Calculated properties

Be2GeSiP4 (I-4)
functional: HSE06 with spin-orbit coupling where it matters, averaged at 300 K, over all directions
mean hole mass in HSE06: 0.45 mₑ

RhSbS (P213)
functional: HSE06 with spin-orbit coupling where it matters, averaged at 300 K, over all directions
mean hole mass in HSE06: 0.403 mₑ

BeGeAsP (Cc)
functional: HSE06 with spin-orbit coupling where it matters, averaged at 300 K, over all directions
mean hole mass in HSE06: 0.332 mₑ

GeP2Se6 (R3)
functional: HSE06 with spin-orbit coupling where it matters, averaged at 300 K, over all directions
mean hole mass in HSE06: 1.37 mₑ